Calculated properties

Q: What does r2SCAN+rVV10 give for shandite Rh3Sn2S2 (R-3m) (remark: the magnetic order is undecided)?
A: The magnetic moment per formula unit is 0.50 μB.